Calculated properties

r²SCAN run on B2Sc2Se in R-3m finished: magnetic moment per atom = 0.0 μ_B/atom
r²SCAN run on PdRuZr4 in I422 finished: magnetic moment per atom = 0.0 μ_B/atom
r²SCAN run on In4LiMnS8 in Cm finished: magnetic moment per atom = 0.3 μ_B/atom
r²SCAN run on Sr2Si5N8 in Pmn21 finished: magnetic moment per atom = 0.0 μ_B/atom
PBEsol run on Co4NiPd in P2/m finished: magnetic moment per atom = 1.3 μ_B/atom
r²SCAN run on F6PdYb in R-3 finished: magnetic moment per atom = 0.0 μ_B/atom
LDA (VWN) run on S2Se2VZr in P-3m1, at 3 GPa finished: magnetic moment per atom = 0.1 μ_B/atom
r²SCAN run on AlFeHf in Imma finished: magnetic moment per atom = 0.5 μ_B/atom
optB86b-vdW run on Mn2NiRh3Sc2 in Fmmm finished: magnetic moment per atom = 1.1 μ_B/atom
r²SCAN run on BCo2RuZr in P4/mmm finished: magnetic moment per atom = 0.0 μ_B/atom
revPBE run on orthorhombic perovskite sodium manganese trifluoride (remark: in its own antiferromagnetic order) finished: magnetic moment per atom = 0.0 μ_B/atom
r²SCAN run on CoIr in P-6m2 finished: magnetic moment per atom = 1.3 μ_B/atom